We ran r2SCAN+SOC on V2CrPd6 (space group #69) and found that its magnetic anisotropy constant is 1.16 MJ/m³ and its magnetic anisotropy energy is 0.32 meV per magnetic atom. We ran r2SCAN+SOC on HgMnBr4 (space group #166) and found that its magnetic anisotropy constant is -0.078 MJ/m³, its magnetic anisotropy energy is -0.082 meV per magnetic atom and its spin magnetisation is 0.34 T. We ran r2SCAN+SOC on CaFe2SiC (space group #63) and found that its magnetic anisotropy constant is 0.64 MJ/m³ and its magnetic anisotropy energy is 0.14 meV per magnetic atom. We ran r2SCAN+SOC on V3Mo2Pd (space group #123) and found that its magnetic anisotropy constant is -0.21 MJ/m³ and its magnetic anisotropy energy is -0.055 meV per magnetic atom. We ran r2SCAN+SOC on NiRh5Pt6 (space group #71) and found that its magnetic anisotropy constant is 2.61 MJ/m³, its magnetic anisotropy energy is 0.47 meV per magnetic atom, its magnetic anisotropy field is 16 T, its magnetic hardness parameter is 4.40, its bound on the energy product is 34 kJ/m³ and its spin magnetisation is 0.41 T. We ran r2SCAN+SOC on CaMnFeC2 (space group I-4m2) and found that its magnetic anisotropy constant is 1.22 MJ/m³, its magnetic anisotropy energy is 0.23 meV per magnetic atom, its magnetic anisotropy field is 5.8 T, its magnetic hardness parameter is 2.35, its bound on the energy product is 55 kJ/m³ and its spin magnetisation is 0.53 T. We ran r2SCAN+SOC on Mn4Pt15Sn (space group #123) and found that its magnetic anisotropy constant is 0.74 MJ/m³, its magnetic anisotropy energy is 0.35 meV per magnetic atom, its magnetic anisotropy field is 2.6 T, its magnetic hardness parameter is 1.34, its bound on the energy product is 104 kJ/m³ and its spin magnetisation is 0.72 T.